monoclinic ordered BiIn2.25Ga0.75S6 (space group Pm, #6) | HSE06 | theoretical band gap with SOC: 2.31 eV
Cd4SnAs4 (space group P-43m) | r²SCAN+rVV10 | theoretical band-gap energy: 0.0 eV
orthorhombic SrRhBi2 (space group Cmcm, #63) | r²SCAN+rVV10 | average volume per atom: 26 A^3/atom
orthorhombic GdY2PdPt2In3 (space group Amm2, #38) | r2SCAN | distance between the nearest palladium and indium atoms: 2.75 Å | distance between the nearest platinum and indium atoms: 2.89 Å | distance between the nearest gadolinium and platinum atoms: 3.01 Å | distance between the nearest yttrium and platinum atoms: 3.01 Å
Fe2Pd3Pt2 (space group C2/m) | r2SCAN (remark: metallic, and in good metals electrons carry most of the heat) | Pugh's ductility index (B/G): 2.84 | longitudinal speed of sound: 4.63 km s⁻¹ | transverse sound velocity: 2.27 km s⁻¹ | Debye-averaged speed of sound: 2.54 km s⁻¹ | Debye characteristic temperature: 311 K | minimum lattice thermal conductivity κ_min: 0.86 W/m·K
Y6CrGe2S14 (space group P1), (001) surface, ending in S over S, Y, GeS, S, Y, YS, 2 S and Cr | r2SCAN | average surface energy: 0.63 J/m^2 | isotropic part of the mean tensile surface stress: 1.6 N/m
orthorhombic NbWPd6 (space group Pmm2, #25) | r2SCAN | real part of the dielectric constant at a wavelength of 633 nm: 8.5 | imaginary dielectric function ε2(633 nm): 31
tetragonal Au2AgZn (space group P4/mmm, #123), at p = 8 GPa | PBEsol | lowest zone-centre optic mode frequency (negative when imaginary): 73.11 cm-1
rhombohedral K2Sn(NH2)6 (space group R-3, #148) | r2SCAN | main component Vzz of the EFG tensor at N: -6.55 ×10²¹ V/m² | asymmetry parameter η of the N EFG tensor: 0.69 | N quadrupolar coupling constant CQ (absolute value): 3.24 MHz | position of the highest-frequency peak in the nitrogen NQR spectrum: 2.99 MHz
Cs2BrClF8 (space group Immm) | r²SCAN shifted to the HSE06 gap | direct absorption edge (α = 1 μm⁻¹): 5.98 eV | theoretical absorption onset relative to the band gap: 0.77 eV | direct absorption edge (α = 10 μm⁻¹): 6.46 eV | linear absorption coefficient (direct transitions, 589 nm): 0.00 per μm | ideal solar conversion efficiency of a 0.5 micron thick PV cell without phonon-assisted absorption: 0.0 %
tetragonal AgGaSiSe4 (space group I-4, #82) | r²SCAN+rVV10 | mean Ag Bader volume: 22.4 Å3 | mean Ga Bader volume: 14.6 Å3 | mean Si Bader volume: 8.7 Å3 | mean Se Bader volume: 30.9 Å3
orthorhombic V5Pd (space group Cmmm, #65), at p = 3 GPa | MS-PBEl | average volume per atom: 13 A^3/atom